First-principles data

formula; space group; case; theory; remark; result
quadruple perovskite SmCu3Mn4O12; -; -; r2SCAN+U; -; "E_hull 2 meV/atom; total DOS at the Fermi energy 0.17 per eV per atom; bare linear specific-heat coefficient γb 8.0 mJ/(mol K²); density 6.49 g cm⁻³; net magnetic moment excluding 4f moments 10.00 μB per formula unit"
MgAs2O6; P-31m; -; r2SCAN; -; "constant-volume heat capacity at 50 K 9.9 J/(mol K); constant-volume heat capacity at 100 K 41.4 J/(mol K); constant-volume heat capacity at 200 K 106.2 J/(mol K); constant-volume heat capacity at 298 K 150.3 J/(mol K); constant-volume heat capacity at 600 K 200.7 J/(mol K); constant-volume heat capacity at 1000 K 215.1 J/(mol K)"
HoCrO4; I4122; -; r2SCAN+U; -; "phonon entropy at 50 K 7.8 J/(mol K); phonon entropy at 100 K 31.8 J/(mol K); phonon entropy at 200 K 82.2 J/(mol K); phonon entropy at 298 K 123.0 J/(mol K); phonon entropy at 600 K 211.2 J/(mol K); phonon entropy at 1000 K 283.2 J/(mol K)"
VRuAs; F-43m; -; PBEsol; -; "wavenumber of the lowest-lying optical phonon at the Brillouin zone centre (negative if imaginary) 214.6 cm-1; isotropically averaged linear thermal expansion coefficient (TEC) at 300 K 6.234 ppm/°C; mode-averaged Grüneisen parameter at T = 300 K 1.566; Cp (300 K) 68.70 J/(mol K); S(298.15 K) 81.51 J/(mol K)"
Sc2Ti2GaGe; P4/nmm; 2 + 2 superlattice; PBEsol+DMFT; -; electronic specific heat coefficient Cel/T 17.022 mJ/(mol K²)
Sc4Au3Sn; R-3m; -; r2SCAN; -; "E_hull 50 meV/atom; energy of cohesion 4.49 eV per atom; total DOS at the Fermi energy 0.48 per eV per atom; bare linear specific-heat coefficient γb 9.12 mJ/(mol K²); density 9.05 g cm⁻³; formation energy E_f calculated with spin–orbit coupling (SOC) -0.809 eV per atom"
NiSn(BO3)2; R-3; -; r2SCAN, quasi-harmonic to first order, at constant pressure, with the electrons' part, if any; -; heat capacity at constant pressure at 300 K (r2SCAN) 156 J/(mol K)
a-Hf0.74Sr0.26O1.74; -; -; r2SCAN+rVV10; a learned potential made the glass; "vibrational entropy at 300 K 2.65 k_B per atom; zero-point energy per atom 63.0 meV/atom"
GaVO4; Pc; -; a learned potential, harmonic, at constant volume, without any electrons' part, on a structure that the potential relaxed and DFT didn't; -; constant-volume heat capacity CV at 298 K (MLIP, harmonic approximation) 106.8 J/(mol K)
MgGaON; Pca21; -; r2SCAN; -; "constant-volume heat capacity at 50 K 6.4 J/(mol K); constant-volume heat capacity at 100 K 23.2 J/(mol K); constant-volume heat capacity at 200 K 53.2 J/(mol K); constant-volume heat capacity at 298 K 71.6 J/(mol K); constant-volume heat capacity at 600 K 90.8 J/(mol K); constant-volume heat capacity at 1000 K 96.4 J/(mol K)"
Ba2NpSbS6; P4/mmm; -; r2SCAN+rVV10; -; "E_hull 128 meV/atom; energy of cohesion 4.64 eV per atom; total DOS at the Fermi energy 0.31 per eV per atom; bare linear specific-heat coefficient γb 7.3 mJ/(mol K²); density 5.06 g cm⁻³; formation energy E_f calculated with spin–orbit coupling (SOC) -1.585 eV per atom"
HfTaTi2Se8; C2/m; sheet, 1 layer; PBEsol+DMFT; -; electronic specific heat coefficient Cel/T 16.32 mJ/(mol K²)